Calculated properties

formula, symmetry, theory, remark, result
vacancy-ordered double perovskite Cs2PtBr6, Fm-3m, PBEsol+U, -, unit-cell volume 1196 Å³; number of atoms in the cell 36
Al₂PAs, P-4m2, GGA-PBE, -, unit-cell volume 177.2 Å³; number of formula units Z 2; volume per atom 22.15 Å³
Ti₂TaVC₄, C2/m, GGA-PBEsol, -, unit-cell volume (16 atoms) 159.1 Å³
Na₂PbMnP₂O₈, P-3m1, r²SCAN, -, unit-cell volume (14 atoms) 171.2 Å³
Sc6AlGaN2, Fm-3m, r²SCAN, -, unit-cell volume 675.2 Å³; number of formula units Z 4; volume per atom 16.88 Å³
Rb₂ZrI₆, Fm-3m, r²SCAN, -, unit-cell volume (Z = 4) 1595 Å³; volume per atom 44.31 Å³
BeWO₄ (beryllium tungstate), P-43m, r2SCAN+U, -, unit-cell volume 62.64 Å³; number of atoms in the cell 6; volume per atom 10.44 Å³
BaThW₄Si₄C₂, P4/mmm, GGA-PBEsol, -, unit-cell volume 196.7 Å³; number of atoms in the cell 12; volume per atom 16.39 Å³
BAl₂P₂As, Imm2, PET-MAD-S 1.6 (machine-learned potential), -, unit-cell volume 218.3 Å³; number of formula units Z 2; volume per atom 18.19 Å³
zinc-blende magnesium selenide, -, DFT-LDA, -, unit-cell volume 202.5 Å³; number of formula units Z 4; volume per atom 25.31 Å³
La6As2PCl3, C2/m, r2SCAN+rVV10, -, unit-cell volume (Z = 2) 651.8 Å³
HgZn₃S₂Te₂, R3m, r²SCAN, -, "unit-cell volume (hexagonal axes, 24 atoms) 609.4 Å³"
B2 CoAl, Pm-3m, DFT-LDA, -, unit-cell volume (2 atoms) 21.92 Å³
MoNi₅, P-62m, BEEF-vdW, -, unit-cell volume 70.25 Å³; number of formula units Z 1
OsRhPtNi, Pmmm, GGA-PBEsol, -, unit-cell volume 53.27 Å³; number of atoms in the cell 4; volume per atom 13.32 Å³
LuInSe₂, R3m, PET-OMAD-S (machine-learned potential), -, "unit-cell volume (hexagonal axes, 12 atoms) 313.5 Å³"
SrCdSnH₂, P3m1, PET-OMat-S (machine-learned potential), -, unit-cell volume (5 atoms) 98.91 Å³; volume per atom 19.78 Å³
Ti₅Pd, P4/mmm, r2SCAN+rVV10, -, unit-cell volume (6 atoms) 98.94 Å³; volume per atom 16.49 Å³
Rb₃KCdCl₆, R-3c, r2SCAN+rVV10, -, "unit-cell volume (hexagonal axes, Z = 6) 1987 Å³"
WVN₂, Pmm2, PET-OMAD-S (machine-learned potential), -, unit-cell volume 37.12 Å³; number of formula units Z 1
Ti₂NbMoSi₄, Pmmm, r²SCAN, -, unit-cell volume (8 atoms) 118.0 Å³
spinel CuRh₂Se₄, -, CHGNet 0.3.0 (machine-learned potential), -, unit-cell volume 1125 Å³; number of atoms in the cell 56
YI₃ (yttrium(III) iodide), P6₃/m, HSE, doubtful: it relaxed to a cell whose proportions differ from the given one's by over 8%, unit-cell volume (8 atoms) 415.2 Å³
Mg₂Cd₂SSeTe₂, Pmm2, PET-MAD-S 1.6+D3(BJ) (machine-learned potential), -, unit-cell volume 234.2 Å³; number of formula units Z 1
Zr4Ta2Si4C, C2/m, GGA-PBEsol, -, unit-cell volume (Z = 2) 398.4 Å³
Ta₃Si₄Ge₂, C2, r²SCAN, -, unit-cell volume 269.3 Å³; number of formula units Z 2
Rh2GaB2, I4/mmm, HSE, -, unit-cell volume 109.6 Å³; number of formula units Z 2
Zn₃Te₂Se, Cc, r2SCAN+rVV10, -, unit-cell volume 628.1 Å³; number of atoms in the cell 24
NiPd₃In₂, P-3m1, r²SCAN, -, unit-cell volume (6 atoms) 95.29 Å³
Mg₃Zn₃Se₅Te, P3m1, HSE, -, unit-cell volume (12 atoms) 308.0 Å³
ε-gallium(II) telluride, -, PBEsol+D3, -, unit-cell volume (8 atoms) 237.2 Å³
Ba₂ScNbO₆, Pmm2, GGA-PBEsol, -, unit-cell volume (10 atoms) 138.6 Å³